First-principles data

[r²SCAN] Ta17Se3S4 in C2/m: unit cell volume = 1742 Å³, number of atoms in the cell = 96
[r²SCAN] Cs2MgClI3 in Immm: unit cell volume = 586.2 Å³, number of atoms in the cell = 14, volume per atom = 41.88 Å³
[r2SCAN+rVV10] CsCN in R3m: unit cell volume (hexagonal axes) = 219.0 Å³, number of atoms in the cell = 9
[GGA-PBE] corundum-type In2S3: unit cell volume (hexagonal axes) = 687.6 Å³, number of atoms in the cell = 30
[r²SCAN] Ta8W7Au6 in Fmmm: unit cell volume = 1421 Å³, number of formula units Z = 4, volume per atom = 16.92 Å³
[GGA-PBE] Sr2FeTaO6 in I4/m: unit cell volume = 256.8 Å³, number of formula units Z = 2
[PET-MAD-S 1.6 (machine-learned potential)] In5Sn in R32: unit cell volume (hexagonal axes, 18 atoms) = 473.2 Å³, volume per atom = 26.29 Å³
[GGA-PBEsol] AsTe in I4/mmm: unit cell volume = 211.6 Å³, number of formula units Z = 4
[rSCAN] MgGeCS in Pmm2: unit cell volume (Z = 1) = 66.89 Å³
[r²SCAN] Sr3Ca2O5 in P-3m1: unit cell volume = 946.8 Å³, number of formula units Z = 6
[HSE06+D3] Hf2CCl2 in P-3m1: unit cell volume = 85.65 Å³, number of atoms in the cell = 5
[r²SCAN] TiNiAl2 in P4/mmm: unit cell volume (Z = 1) = 55.33 Å³, volume per atom = 13.83 Å³
[SCAN] TaAg in Pm-3m: unit cell volume = 34.50 Å³, number of formula units Z = 1, volume per atom = 17.25 Å³
[PET-OMat-S (machine-learned potential)] MoCo in P4/mmm: unit cell volume = 25.82 Å³, number of formula units Z = 1, volume per atom = 12.91 Å³
[GGA-PBEsol] CuIn2PtO6 in R3: unit cell volume (hexagonal axes) = 347.3 Å³, number of formula units Z = 3
[SevenNet-0 (machine-learned potential)] eta-Ti3N2: unit cell volume (hexagonal axes, Z = 3) = 168.7 Å³
[r2SCAN+rVV10] Cd3TeSeS in P63mc: unit cell volume = 350.3 Å³, number of atoms in the cell = 12
[mBEEF] NaYSe2 in P-3m1: unit cell volume = 103.8 Å³, number of formula units Z = 1
[HSEsol] vacancy-ordered double perovskite Rb2PdI6: unit cell volume (Z = 4) = 1385 Å³
[r²SCAN] Ra2IrH4 in I4/mmm: unit cell volume = 274.7 Å³, number of formula units Z = 2
[r²SCAN] BeAs2 in C2/c: unit cell volume (48 atoms) = 909.3 Å³
[r²SCAN] SrAgSi3 in I4mm: unit cell volume (10 atoms) = 196.9 Å³
[GGA-PBE] SiSn in Fm-3m: unit cell volume = 181.0 Å³, number of formula units Z = 4
[r2SCAN+rVV10] B2 NiAl: unit cell volume (Z = 1) = 23.31 Å³